First-principles data

| Compound | Space group | System | Functional | Highest power factor over relaxation time (300 K) [×10¹⁰ W/(m K² s)] | Highest power factor over relaxation time (600 K) [×10¹⁰ W/(m K² s)] | Highest power factor over relaxation time (900 K) [×10¹⁰ W/(m K² s)] |
|---|---|---|---|---|---|---|
| Zn2GeSiAs4 | I-4 | CB electrons | HSE06 + spin-orbit coupling | 9.0 | 34 | 65 |
| BiTa2O6F | Imma | holes | r2SCAN + spin-orbit coupling | 17 | 24 | 27 |